Compound	Space group	Case	Method	Remark	Result
CsGa₃	I4̄m2	T/K = 600	r2SCAN	-	lattice thermal conductivity κ_L in the a direction 0.80 W/(m K); lattice thermal conductivity κ_l in the b direction 0.80 W/(m K); κ_L along c 0.87 W/(m K)
PaS₂I	Pmmn	T/K = 600	r²SCAN+rVV10	-	lattice thermal conductivity κ_L in the a direction 2.6 W/(m K); lattice thermal conductivity κ_l in the b direction 2.0 W/(m K); κ_L along c 0.48 W/(m K)
Zn₂PtO₄	Imma	T/K = 600	r2SCAN	-	lattice thermal conductivity 9.0 W/(m K); monoisotopic lattice thermal conductivity 9.1 W/(m K); lattice thermal conductivity at a crystallite size of 100 nm 5.4 W/(m K); lattice thermal diffusivity 2.6 mm²/s; isochoric heat capacity Cv 3.45 MJ/(m³ K); heat-capacity-weighted anharmonic linewidth (% of frequency) 3.2
Mn2CoGe	Imm2	at 600 K	r2SCAN	metallic, and in good metals electrons carry most of the heat; the lattice part leaves out scattering by electrons, so may be too high	lattice thermal conductivity 3.3 W/(m K); monoisotopic lattice thermal conductivity 3.3 W/(m K); lattice thermal conductivity at a crystallite size of 100 nm 3.0 W/(m K); lattice thermal diffusivity 1.1 mm²/s; isochoric heat capacity Cv 3.11 MJ/(m³ K); heat-capacity-weighted anharmonic linewidth (% of frequency) 3.8
K₂PtBr₄	P4/mmm	T/K = 300	r²SCAN+rVV10	-	lattice thermal conductivity 0.66 W/(m K); monoisotopic lattice thermal conductivity 0.66 W/(m K); lattice thermal conductivity at a crystallite size of 100 nm 0.56 W/(m K); lattice thermal diffusivity 0.53 mm²/s; isochoric heat capacity Cv 1.24 MJ/(m³ K); heat-capacity-weighted anharmonic linewidth (% of frequency) 6.5
CsYHgSe₃	Cmcm	T/K = 300	r²SCAN+rVV10	-	lattice thermal conductivity κ_L in the a direction 1.5 W/(m K); lattice thermal conductivity κ_l in the b direction 0.50 W/(m K); κ_L along c 1.2 W/(m K)
WTeSe	C2/m	T/K = 600	r²SCAN+rVV10	metallic, and in good metals electrons carry most of the heat; the lattice part leaves out scattering by electrons, so may be too high	lattice thermal conductivity 4.6 W/(m K); monoisotopic lattice thermal conductivity 4.6 W/(m K); lattice thermal conductivity at a crystallite size of 100 nm 3.3 W/(m K); lattice thermal diffusivity 2.7 mm²/s; isochoric heat capacity Cv 1.71 MJ/(m³ K); heat-capacity-weighted anharmonic linewidth (% of frequency) 1.4
double perovskite Nd₂MgTiO₆	-	T/K = 300	r2SCAN	-	lattice thermal conductivity 5.6 W/(m K); monoisotopic lattice thermal conductivity 5.7 W/(m K); lattice thermal conductivity at a crystallite size of 100 nm 3.3 W/(m K); lattice thermal diffusivity 2.1 mm²/s; isochoric heat capacity Cv 2.71 MJ/(m³ K); heat-capacity-weighted anharmonic linewidth (% of frequency) 2.6